Simulation summary

| formula | space group | method | range-separation parameter μ [Å⁻¹] |
|---|---|---|---|
| Rb2Ga2B2P4O16(OH)2 | P-1 | a fit to the RPA's screening (on r²SCAN's bands) | 1.43 |
| Zn3BeAl8O16 | P63mc | a fit to the RPA's screening (on r²SCAN's bands) | 1.46 |
| AgCuZnSiTe4 | I-4 | a fit to the RPA's screening (on r²SCAN's bands) | 1.17 |
| AlZn₂PSe₂ | Cmc2₁ | a fit to the RPA's screening (on r²SCAN's bands) | 1.22 |
| CdMg₂TeSe₂ | Cmc2₁ | a fit to the RPA's screening (on r²SCAN's bands) | 1.14 |
| Ge₃SiO₈ | Immm | a fit to the RPA's screening (on r²SCAN's bands) | 1.54 |
| SbB3O6 | C2 | a fit to the RPA's screening (on r²SCAN's bands) | 1.41 |
| RaBiO₅B | P-62c | a fit to the RPA's screening (on r²SCAN's bands) | 1.36 |
| Mg₂AsN₃ | Cmc2₁ | a fit to the RPA's screening (on r²SCAN's bands) | 1.35 |
| gamma-barium aluminum pentafluoride | - | a fit to the RPA's screening (on r²SCAN's bands) | 1.46 |